Simulation summary

r2SCAN+rVV10 gives an antiperovskite Sr3BiN (110)/cuprite cuprous oxide (110) junction a work of separation of 2.11 J m⁻², a shortest film–substrate distance of 1.80 Å and an interfacial dipole energy of -1.75 eV. r2SCAN+rVV10 gives a cubic silicon (110)/tetragonal silver aluminum sulfide (110) junction a work of separation of 1.48 J m⁻², a shortest film–substrate distance of 2.17 Å and an interfacial dipole energy of 0.323 eV. r2SCAN+rVV10 gives a trigonal Hf2N2S (0001)/hexagonal indium nitride (0001)B junction, lattice match 2 a work of separation of 2.32 J m⁻², a shortest film–substrate distance of 2.19 Å and an interfacial dipole energy of 0.0936 eV. r2SCAN+rVV10 predicts that a cubic LaPt2 (100)/orthorhombic palladium disulfide (001) junction (remark: this method failed a lab check: work of separation) has a work of separation of 3.57 J m⁻². r2SCAN+rVV10 gives a tetragonal InGaAs2 (112) [zincblende (110)]/tetragonal cadmium tin phosphide (110) junction, lattice match 2 a work of separation of 1.55 J m⁻², a shortest cross-interface distance d_min of 2.35 Å and a dipole at the interface of -0.10 eV. r2SCAN+rVV10 predicts that a mullite-type Bi2Al4O9 (010)/rhombohedral calcium hexafluoroplatinate (01-12) junction has a work of separation of 0.250 J m⁻², a shortest film–substrate distance of 2.50 Å and an interfacial dipole energy of -0.874 eV. r2SCAN+rVV10 predicts that an orthorhombic LaRh (010)/fcc copper (111) junction, lattice match 2 has a work of separation of 2.17 J m⁻², a shortest film–substrate distance of 2.64 Å and a contact potential difference Φ(LaRh) − Φ(Cu) of -2.04 eV. r2SCAN+rVV10 gives R-3m RbTmS2(10-14) on P63/mmc MoSe2(0001) a work of separation of 0.333 J m⁻², a shortest film–substrate distance of 3.48 Å and an interfacial dipole energy of -0.412 eV. r2SCAN+rVV10 gives a WC-type molybdenum phosphide (10-11)/tetragonal barium titanate (100) junction (remark: this method failed a lab check: work of separation) a work of separation of 1.86 J m⁻². r2SCAN+rVV10 predicts that a cubic boron arsenide (110)/cubic sodium fluoride (100) junction has a work of separation of 0.234 J m⁻², a shortest film–substrate distance of 3.04 Å and an interfacial dipole energy of 0.428 eV. r2SCAN+rVV10 predicts that a monoclinic bismuth dioxide (100)/rhombohedral strontium cyanamide (01-12) junction has a work of separation of 0.53 J m⁻², a shortest film–substrate distance of 2.52 Å and an interfacial dipole energy of -0.48 eV. r2SCAN+rVV10 predicts that I-42d AgAlTe2(101) on P-3m1 HfS2(0001) has a work of separation of 0.19 J m⁻², a shortest film–substrate distance of 3.50 Å and an interfacial dipole energy of -0.12 eV. r2SCAN+rVV10 gives lead (111) deposited on vanadium monoboride (101) a work of separation of 1.82 J m⁻², an adhesion energy Wad (capped at twice the metal's surface energy) of 0.93 J m⁻², a Young contact angle θY of 0 ° and an equilibrium interfacial distance d0 of 2.06 Å. r2SCAN+rVV10 predicts that Co(0001) on TaN-ended Ta2N(11−21) (ε-Fe2N structure) (remark: this method failed its lab check) has a work of separation of 4.26 J m⁻², an adhesion energy Wad (capped at twice the metal's surface energy) of 4.26 J m⁻² and a Young contact angle θY of 48 °. r2SCAN+rVV10 predicts that F-43m AlP(110) on Pnnm CaCl2(110), fit 2 has a work of separation of 0.557 J m⁻², a shortest film–substrate distance of 2.26 Å and an interfacial dipole energy of 0.148 eV. r2SCAN+rVV10 predicts that a rhombohedral yttrium oxyfluoride (0001)/scheelite-type CaZnF4 (112) junction has a work of separation of 1.24 J m⁻², a shortest film–substrate distance of 1.99 Å and an interfacial dipole energy of -0.0781 eV. r2SCAN+rVV10 predicts that a cubic indium phosphide (110)/orthorhombic Sr2PdO3 (001) junction has a work of separation of 0.637 J m⁻², a shortest film–substrate distance of 2.26 Å and an interfacial dipole energy of 2.34 eV. r2SCAN+rVV10 gives a cubic boron phosphide (100)/orthorhombic ScAlN2 (010) [wurtzite (10-10)] junction a work of separation of 2.85 J m⁻², a shortest film–substrate distance of 1.37 Å and an interfacial dipole energy of 3.53 eV. r2SCAN+rVV10 predicts that a bcc molybdenum (110)/rhombohedral bismuth selenide (0001) junction (remark: this method failed a lab check: work of separation) has a work of separation of 2.25 J m⁻². r2SCAN+rVV10 predicts that a tetragonal zinc tin arsenide (110)/hexagonal tungsten disulfide (0001) junction has a work of separation of 0.25 J m⁻², a shortest film–substrate distance of 3.21 Å and an interfacial dipole energy of -0.03 eV. r2SCAN+rVV10 predicts that P63/mmc Ta4AlC3(0001) on R-3c Al2O3(0001), fit 2 (remark: this method failed a lab check: work of separation) has a work of separation of 1.41 J m⁻². r2SCAN+rVV10 predicts that a rhombohedral RbErS2 (10-14)/cubic strontium fluoride (110) junction, lattice match 2 has a work of separation of 0.818 J m⁻², a shortest film–substrate distance of 2.26 Å and an interfacial dipole energy of 1.34 eV. r2SCAN+rVV10 gives a tetragonal tin dioxide (101)/wurtzite-derived Mg2PN3 (100) junction a work of separation of 2.40 J m⁻², a shortest film–substrate distance of 1.90 Å and an interfacial dipole energy of 3.21 eV. r2SCAN+rVV10 predicts that an orthorhombic ditungsten carbide (101)/scheelite-type zirconium germanate (112) junction (remark: this method failed a lab check: work of separation) has a work of separation of 3.05 J m⁻².